Calculations on hexagonal Hf3Zr3GaBi2 in P-62m with r2SCAN yield a worst-axis resistivity scaling figure of merit ρ0 × λ of 82.1 ×10⁻¹⁶ Ω m². With r2SCAN, we obtain for orthorhombic Sc3Ni4Sn2Si2 in Immm a worst-axis resistivity scaling figure of merit ρ0 × λ of 32.6 ×10⁻¹⁶ Ω m². Calculations on LaIr2PdAl4 in R-3m with r2SCAN yield a worst-axis resistivity scaling figure of merit ρ0 × λ of 30.5 ×10⁻¹⁶ Ω m². Calculations on tetragonal VNi4Cu3 in I4/mmm with r2SCAN yield a worst-axis resistivity scaling figure of merit ρ0 × λ of 12.4 ×10⁻¹⁶ Ω m². Calculations on tetragonal HfNi2Pd in P4/mmm with r2SCAN yield a worst-axis resistivity scaling figure of merit ρ0 × λ of 66.4 ×10⁻¹⁶ Ω m². Calculations on monoclinic Y2Mg3Cu2 in C2/m with r2SCAN yield a worst-axis resistivity scaling figure of merit ρ0 × λ of 17.5 ×10⁻¹⁶ Ω m². With r2SCAN, we obtain for orthorhombic CuInTiSe2S in Cmcm a worst-axis resistivity scaling figure of merit ρ0 × λ of 548 ×10⁻¹⁶ Ω m². With r2SCAN, we obtain for tetragonal CrAgAu6 in P4/mmm a worst-axis resistivity scaling figure of merit ρ0 × λ of 14.7 ×10⁻¹⁶ Ω m² and a spin polarization of the current of -14 %. Calculations on rhombohedral YSc2Mg9 in R-3m with r2SCAN yield a worst-axis resistivity scaling figure of merit ρ0 × λ of 15.4 ×10⁻¹⁶ Ω m² and a spin polarization of the current of -7 %. Calculations on monoclinic CaRhGe in P21/c with r2SCAN yield a worst-axis resistivity scaling figure of merit ρ0 × λ of 56.4 ×10⁻¹⁶ Ω m². With r2SCAN, we obtain for Ni6Rh5Pt in Immm a worst-axis resistivity scaling figure of merit ρ0 × λ of 7.02 ×10⁻¹⁶ Ω m² and a spin polarization of the current of 23 %. With r2SCAN, we obtain for orthorhombic PdSn3 in Cmcm a worst-axis resistivity scaling figure of merit ρ0 × λ of 12.1 ×10⁻¹⁶ Ω m². With r2SCAN, we obtain for tetragonal La5Ni2Ge in I4/mcm a worst-axis resistivity scaling figure of merit ρ0 × λ of 46.6 ×10⁻¹⁶ Ω m². Calculations on YScC in C2/m with r2SCAN+rVV10 yield a worst-axis resistivity scaling figure of merit ρ0 × λ of 76.3 ×10⁻¹⁶ Ω m² and a spin polarization of the current of 0.0 %. Calculations on Zr4CoSi in I422 with r2SCAN yield a worst-axis resistivity scaling figure of merit ρ0 × λ of 48.7 ×10⁻¹⁶ Ω m². Calculations on trigonal TaMoGaC in P-3m1 with r2SCAN yield a worst-axis resistivity scaling figure of merit ρ0 × λ of 66.4 ×10⁻¹⁶ Ω m². Calculations on rhombohedral Ba2Ni2Ir in R-3m with r2SCAN+rVV10 yield a worst-axis resistivity scaling figure of merit ρ0 × λ of 112 ×10⁻¹⁶ Ω m². With r2SCAN, we obtain for orthorhombic La2InGa3 in Fmmm a worst-axis resistivity scaling figure of merit ρ0 × λ of 27.2 ×10⁻¹⁶ Ω m². With r2SCAN+rVV10, we obtain for monoclinic Nb2PtTe6 in C2/m a worst-axis resistivity scaling figure of merit ρ0 × λ of 336 ×10⁻¹⁶ Ω m². With r2SCAN, we obtain for AuInGa in P4/nmm a worst-axis resistivity scaling figure of merit ρ0 × λ of 12.2 ×10⁻¹⁶ Ω m². Calculations on tetragonal MgMnRh2 in P4/mmm with r2SCAN yield a worst-axis resistivity scaling figure of merit ρ0 × λ of 14.3 ×10⁻¹⁶ Ω m². Calculations on orthorhombic Ca2Pd3Ga5 in Ibam with r2SCAN yield a worst-axis resistivity scaling figure of merit ρ0 × λ of 24.6 ×10⁻¹⁶ Ω m². With r2SCAN, we obtain for orthorhombic V3MoB4 in Pmm2 a worst-axis resistivity scaling figure of merit ρ0 × λ of 14.8 ×10⁻¹⁶ Ω m². Calculations on tetragonal Hf4TaN4 in I4/m with r2SCAN yield a worst-axis resistivity scaling figure of merit ρ0 × λ of 33.1 ×10⁻¹⁶ Ω m².